compound  symmetry  case  functional  remark  highest zone-center phonon frequency [cm⁻¹]
Mg2AuInSe4  I-42m, #121  -  r2SCAN+rVV10  has imaginary modes; without LO-TO splitting  287
FrAgF5  C2/m, #12  +2% biaxial strain parallel to (010)  r2SCAN  without LO-TO splitting  600
SbOF3  P-1, #2  -  r2SCAN+rVV10  without LO-TO splitting  872
Sr3LaFe4C4  I4mm, #107  -  PBEsol  without LO-TO splitting  629